Computed values

Ca3Ag2Zn [Cmmm]; r²SCAN; unit cell volume (Z = 2): 297.6 Å³; volume per atom: 24.80 Å³
orthorhombic Ca₂AgSn [Amm2, orthorhombic]; PBE; unit-cell volume: 232.4 Å³; number of atoms in the cell: 8
orthorhombic TaVO₅ [Cmcm, orthorhombic]; r²SCAN; volume of the unit cell (Z = 4): 466.8 Å³; volume per atom: 16.67 Å³
CaPb2Se3 [I4/mmm]; PBEsol; unit cell volume: 329.9 Å³; number of formula units Z: 2
monoclinic Sc₆Zr₂O [C2/m, monoclinic]; r²SCAN; unit cell volume: 383.9 Å³; number of atoms in the cell: 18
orthorhombic K₃AuS₃ [Immm, orthorhombic]; r2SCAN+rVV10; volume of the unit cell: 742.6 Å³; number of formula units Z: 4; volume per atom: 26.52 Å³
hexagonal La₅Sn₃ [P6₃/mcm, hexagonal]; PBE; unit cell volume: 552.4 Å³; number of formula units Z: 2
orthorhombic Sc₄As₃Se [Cmmm, orthorhombic]; r²SCAN; volume of the unit cell: 327.4 Å³; number of formula units Z: 2; volume per atom: 20.46 Å³
monoclinic HfTaSnSe₆ [Cm, monoclinic]; rVV10; volume of the conventional unit cell: 462.7 Å³; number of atoms in the cell: 18
ZrHf2Se6 [P-31m]; rev-vdW-DF2; volume of the unit cell (9 atoms): 224.5 Å³
BiIrWO6 [P21/c]; r²SCAN; unit cell volume (Z = 4): 455.8 Å³; volume per atom: 12.66 Å³
orthorhombic TaCo₂ [Cmcm, orthorhombic]; MACE-MPA-0 (machine-learned potential); cell volume V: 306.2 Å³; number of formula units Z: 8
orthorhombic YAlSi [Cmcm, orthorhombic]; PBEsol; unit cell volume: 230.0 Å³; number of atoms in the cell: 12
trigonal Ge₂Ga₂S₅ [P3̄m1, trigonal]; rev-vdW-DF2; volume of the unit cell: 173.9 Å³; number of atoms in the cell: 9
monoclinic BaSbI [P2₁/m, monoclinic]; HSE06+D3; unit cell volume: 213.3 Å³; number of formula units Z: 2; volume per atom: 35.55 Å³
NaInS2 [R-3m]; HSE06+D3; unit cell volume (hexagonal axes): 237.7 Å³; number of formula units Z: 3; volume per atom: 19.81 Å³